With r²SCAN, we obtain for ordered In0.5Ga0.5Bi (P3m1, no. 156) (remark: doubtful; metallic, and in good metals electrons carry most of the heat; the lattice part leaves out scattering by electrons, so may be too high) an isotropic average of the lattice thermal conductivity tensor at 300 K of 4.685 W/(m K), a 300 K lattice thermal conductivity (LTC) transverse to the c axis of 4.687 W/(m K) and a Tr(κ_L)/3 at 300 K with zero isotopic mass variance of 4.698 W/(m K).
Calculations on Zn2CaAs2 (P-3m1, no. 164) ((0001) in-plane biaxial strain of -3%) with PET-OMAD-S (machine-learned potential) yield an isotropic average of the lattice thermal conductivity tensor at 300 K of 4.638 W/(m K), a 300 K lattice thermal conductivity (LTC) transverse to the c axis of 5.101 W/(m K), a phonon thermal conductivity along the c-axis at 300 K of 3.711 W/(m K) and a Tr(κ_L)/3 at 300 K with zero isotopic mass variance of 4.685 W/(m K).
With GGA-PBEsol, we obtain for zinc-blende BeSe (F-43m) an isotropic average of the lattice thermal conductivity tensor at 300 K of 110.1 W/(m K) and a Tr(κ_L)/3 at 300 K with zero isotopic mass variance of 269.7 W/(m K).
Calculations on Mg3ZnO4 (C2/m) (at 4.5 GPa) with r²SCAN yield an isotropic average of the lattice thermal conductivity tensor at 300 K of 18.37 W/(m K) and a Tr(κ_L)/3 at 300 K with zero isotopic mass variance of 19.37 W/(m K).
Calculations on In2Ga3AsBi4 (R3m, no. 160) with r²SCAN (remark: doubtful: the k-mesh, or the interpolation on it, may be too coarse; metallic, and in good metals electrons carry most of the heat; the lattice part leaves out scattering by electrons, so may be too high) yield an isotropic average of the lattice thermal conductivity tensor at 300 K of 4.780 W/(m K), a 300 K lattice thermal conductivity (LTC) transverse to the c axis of 5.584 W/(m K), a phonon thermal conductivity along the c-axis at 300 K of 3.174 W/(m K) and a Tr(κ_L)/3 at 300 K with zero isotopic mass variance of 4.797 W/(m K).
With r²SCAN, we obtain for ordered Cd0.6Hg0.4S0.2Te0.8 (R3m, no. 160) (remark: doubtful) an isotropic average of the lattice thermal conductivity tensor at 300 K of 1.092 W/(m K), a 300 K lattice thermal conductivity (LTC) transverse to the c axis of 1.246 W/(m K), a phonon thermal conductivity along the c-axis at 300 K of 0.783 W/(m K) and a Tr(κ_L)/3 at 300 K with zero isotopic mass variance of 1.096 W/(m K).
Calculations on ordered Cd0.5Mg0.5S0.5Se0.5 (Pmm2, no. 25) with PET-MAD-S 1.6 (machine-learned potential) yield an isotropic average of the lattice thermal conductivity tensor at 300 K of 9.577 W/(m K) and a Tr(κ_L)/3 at 300 K with zero isotopic mass variance of 9.976 W/(m K).
With PET-MAD-S 1.6 (machine-learned potential), we obtain for kesterite SnZnCu2Se4 (I-4, no. 82) ((001) in-plane biaxial strain of -2%) an isotropic average of the lattice thermal conductivity tensor at 300 K of 5.864 W/(m K), a 300 K lattice thermal conductivity (LTC) transverse to the c axis of 5.758 W/(m K), a phonon thermal conductivity along the c-axis at 300 K of 6.076 W/(m K) and a Tr(κ_L)/3 at 300 K with zero isotopic mass variance of 5.925 W/(m K). When unstrained SnZnCu2Se4 (I-4) is measured, the thermal conductivity is 3.2 W/(m K).